Simulation summary

Calculations on SrMgZnSi2 (I-4m2) with WC yield a heat of formation of -0.3 eV/atom.
Calculations on potassium iridium bromide (K<sub>2</sub>IrBr<sub>5</sub>) (P4/mmm) with MACE-MPA-0 (machine-learned potential) yield a heat of formation of -1.1 eV/atom.
Calculations on CaTi(PO<sub>4</sub>)<sub>2</sub> (C2/m) with r²SCAN yield a heat of formation of -2.9 eV/atom.
With optB88-vdW, we obtain for InGa<sub>4</sub>Sb<sub>3</sub>Te<sub>3</sub> (Pmm2) (remark: doubtful: it includes the strain energy of another functional's geometry) a heat of formation of -0.2 eV/atom.
With r²SCAN, we obtain for scandium molybdenum boride (ScMoB<sub>3</sub>) (Cmcm) a heat of formation of -0.8 eV/atom.
Calculations on the Mg-Ir-Al compound MgIr<sub>8</sub>Al<sub>7</sub> (Pm-3m) with r²SCAN yield a heat of formation of -1.0 eV/atom.
With r2SCAN+rVV10, we obtain for francium cerium copper selenide (FrCe<sub>2</sub>CuSe<sub>4</sub>) (Cmcm) a heat of formation of -1.7 eV/atom.
Calculations on FeIr4 (I4/m) with r²SCAN yield a heat of formation of -0.1 eV/atom.
Calculations on D022 VNi<sub>3</sub> with AM05 yield a heat of formation of -0.3 eV/atom.
With HSE06, we obtain for the Hf-Ti-Ga compound HfTi<sub>3</sub>Ga<sub>2</sub> (P-3m1) (remark: doubtful: it includes the strain energy of another functional's geometry) a heat of formation of -0.4 eV/atom.
With PBEsol, we obtain for Y<sub>4</sub>As<sub>3</sub>S (Cmmm) a heat of formation of -1.8 eV/atom.
With r²SCAN, we obtain for cesium potassium silver antimonide (CsK<sub>2</sub>Ag<sub>3</sub>Sb<sub>2</sub>) (R-3m) a heat of formation of -0.4 eV/atom.
With HSE06, we obtain for the Mo-Au-Cu compound MoAu<sub>2</sub>Cu (P4/mmm) a heat of formation of 0.2 eV/atom.
Calculations on Y<sub>8</sub>PtGe<sub>3</sub>Te<sub>4</sub> (R-3m) with r2SCAN+rVV10 yield a heat of formation of -1.4 eV/atom.
Calculations on YRuIn4 (Pmma) with r²SCAN yield a heat of formation of -0.4 eV/atom.
With AM05, we obtain for Mg3PtPd8 (R-3m) (remark: doubtful: it includes the strain energy of another functional's geometry) a heat of formation of -0.3 eV/atom.